DFT results

| Formula | Symmetry | Case | Functional | Remark | Result |
|---|---|---|---|---|---|
| hexagonal Nb3Te4 (10-10) surface | P63/m | slab: large | RPBE | - | adsorption energy of N by RPBE -1.67 eV |
| orthorhombic VCo3Be2 | Cmcm | double counting: fixed, bands: pbesol, kelvin: 600 | PBEsol+DMFT at 600 K with a fixed double counting, paramagnetic | - | paramagnet's gap by DMFT 0.0 eV; mass enhancement by DMFT 1.32; electronic heat capacity coefficient γ by DMFT, per formula unit 3.1 mJ/(mol K²); paramagnet's largest lasting local moment along one axis by DMFT 0.07 μB; largest instantaneous local moment along one axis by DMFT 1.78 μB |
| monoclinic CoPt3 | C2/m | - | PET-OMat-S (machine-learned potential) | - | lowest optical phonon at the zone centre (negative if imaginary) 81.96 cm⁻¹ |
| type-II clathrate Ge | Fd-3m | - | r2SCAN+rVV10 | - | formation energy 0.07 eV/atom |
| monoclinic indium tantalate (InTaO4) | C2/m | for T = 600 K | r2SCAN | - | median free path (heat carriers) 16 nm; median speed (heat carriers) 2.6 km/s; median lifetime (heat carriers) 4.9 ps |
| orthorhombic W3Ag (010) surface | Immm | 8.8 Å thick film | PBEsol | - | work function 5.03 eV |
| tetragonal BaGa3Sn | I4mm | - | r2SCAN | - | reflectance (450 nm) 63 %; reflectance (550 nm) 59 %; reflectance (633 nm) 58 %; reflectance (650 nm) 58 % |
| tetragonal Mg2SnSiAs4 | I-4 | - | r2SCAN+SOC | - | undoped Seebeck coefficient (900 K) -307 μV/K |
| hexagonal NaRaP (10-11) surface | P-62m | - | r2SCAN | - | surface energy 0.54 J/m2 |
| rhombohedral SrRu2IrGa4 | R-3m | - | r2SCAN | - | elastic constant (C11) 230 GPa; elastic constant (C12) 97.8 GPa; elastic constant (C13) 52.8 GPa; elastic constant (C33) 136 GPa; elastic constant (C44) 51.9 GPa; elastic constant (C14) -23.8 GPa |
| P4/nmm SmSF(001)/Fm-3m Na2S(110) junction, lattice match 2 | - | - | r2SCAN+rVV10 with HSE06 band edges | 4f levels left out | valence offset (film less substrate) 0.336 eV; conduction offset (film less substrate) -1.21 eV |
| tetragonal CuNi4Se5 | I4/mmm | - | r2SCAN+rVV10 | - | volume 17.4 Å³/atom |
| tetragonal SrAu2GaAl | P4/nmm | - | r2SCAN | - | interband ε2 (0.5 eV) 84; interband ε2 (0.75 eV) 62; interband ε2 (1 eV) 45; interband ε2 (1.25 eV) 33; interband ε2 (1.5 eV) 26; interband ε2 (2 eV) 14 |
| ZnIn2Te4 | I-4 | - | r2SCAN+rVV10 | - | field gradient Vzz (Zn) -0.35 ×10²¹ V/m²; field gradient's asymmetry (Zn) 0.00; quadrupole coupling size (Zn) 1.03 MHz; highest NQR line (Zn) 0.308 MHz; field gradient Vzz (Te) -27.2 ×10²¹ V/m²; field gradient's asymmetry (Te) 0.40 |
| CuPdPtSe4 | Imma | - | r2SCAN | - | states at Fermi level with spin-orbit coupling 0.47 per eV per atom |
| monoclinic Zr2Te3 | P21/m | - | r2SCAN+rVV10 | - | elastic constant (C44) 39.8 GPa; elastic constant (C55) 38.0 GPa; elastic constant (C66) 27.3 GPa; elastic constant (C15) -3.1 GPa; elastic constant (C25) 5.2 GPa; elastic constant (C35) 8.8 GPa |